| Compound | Functional | Remark | Density [g/cm³] |
|---|---|---|---|
| amorphous Pb36Zr34Al30 oxide | r2SCAN+rVV10 | a learned potential made the glass | 6.14 |